{"compound": "W8Ru6CoNi", "space_group": "Cmmm", "method": "r²SCAN", "cell volume (Z = 2) [Å³]": 459.5}
{"compound": "hexagonal cesium vanadium trichloride", "method": "LDA", "remark": "not the ground state", "cell volume (Z = 2) [Å³]": 240.0}
{"compound": "rhombohedral Cu3K2RbP2", "space_group": "R-3m, No. 166", "method": "r2SCAN+D4", "cell volume (hexagonal axes, 24 atoms) [Å³]": 558.6}
{"compound": "monoclinic Nb4Al", "space_group": "C2/m, No. 12", "method": "HSEsol", "cell volume [Å³]": 171.2, "number of atoms in the cell": 10}
{"compound": "tetragonal manganese tungstate (MnWO4)", "space_group": "I4_1/a, No. 88", "method": "r2SCAN+U", "cell volume (Z = 4) [Å³]": 277.4}
{"compound": "hexagonal SnCu", "space_group": "P6/mmm, No. 191", "method": "r²SCAN", "cell volume [Å³]": 114.7, "number of atoms in the cell": 6}
{"compound": "orthorhombic PtMgO3", "space_group": "Cmcm, No. 63", "method": "r²SCAN", "cell volume (Z = 4) [Å³]": 203.0}
{"compound": "zinc-blende AlAs", "space_group": "F-43m", "method": "GFN1-xTB (tight binding)", "cell volume [Å³]": 173.5, "number of formula units Z": 4}
{"compound": "ScHfRuCu", "space_group": "F-43m", "method": "r²SCAN", "cell volume (Z = 4) [Å³]": 267.4, "volume per atom [Å³]": 16.71}
{"compound": "tetragonal Au2Pd5Ta", "space_group": "I4/mmm, No. 139", "method": "r²SCAN", "cell volume (Z = 2) [Å³]": 251.8}
{"compound": "tetragonal Y2CaH6", "space_group": "I4/mmm, No. 139", "method": "r²SCAN", "cell volume [Å³]": 217.8, "number of atoms in the cell": 18}
{"compound": "orthorhombic TiNa2Cs2Te4", "space_group": "C222, No. 21", "method": "r²SCAN", "cell volume (18 atoms) [Å³]": 779.1, "volume per atom [Å³]": 43.28}
{"compound": "hexagonal Ni13Nd3B2", "space_group": "P6/mmm, No. 191", "method": "BEEF-vdW", "cell volume [Å³]": 245.0, "number of atoms in the cell": 18, "volume per atom [Å³]": 13.61}
{"compound": "TaNbSi4", "space_group": "P4/mmm", "method": "GGA-PBEsol", "cell volume [Å³]": 86.62, "number of formula units Z": 1}
{"compound": "Ga2Al2AsP3", "space_group": "Fmm2", "method": "GFN1-xTB (tight binding)", "cell volume [Å³]": 704.1, "number of formula units Z": 4, "volume per atom [Å³]": 22.00}
{"compound": "rhombohedral Sc2FeCuO5", "space_group": "R3m, No. 160", "method": "r2SCAN+U", "cell volume (hexagonal axes) [Å³]": 324.5, "number of atoms in the cell": 27}
{"compound": "Pd7Sb", "space_group": "Fm-3m", "method": "HSE06", "cell volume (32 atoms) [Å³]": 494.6}
{"compound": "OsGe2", "space_group": "C2/m", "method": "r²SCAN", "cell volume [Å³]": 188.4, "number of atoms in the cell": 12}
{"compound": "tetragonal Rh2ScSb", "space_group": "I4/mmm, No. 139", "method": "r²SCAN", "cell volume [Å³]": 131.5, "number of formula units Z": 2}
{"compound": "trigonal HgPd5", "space_group": "P3m1, No. 156", "method": "SevenNet-0 (machine-learned potential)", "cell volume (12 atoms) [Å³]": 197.6, "volume per atom [Å³]": 16.47}
{"compound": "orthorhombic CuPdHf4", "space_group": "Cmmm, No. 65", "method": "MACE-MPA-0 (machine-learned potential)", "cell volume (Z = 2) [Å³]": 230.6}
{"compound": "Mg2Pt2SnSb", "space_group": "R3m", "method": "r²SCAN", "cell volume (hexagonal axes) [Å³]": 374.2, "number of formula units Z": 3}
{"compound": "monoclinic NiSc3Si3", "space_group": "C2/m, No. 12", "method": "r2SCAN+rVV10", "cell volume (Z = 4) [Å³]": 463.7}
{"compound": "monoclinic SnZrHfS6", "space_group": "Cm, No. 8", "method": "vdW-DF3-opt1", "cell volume [Å³]": 404.6, "number of atoms in the cell": 18}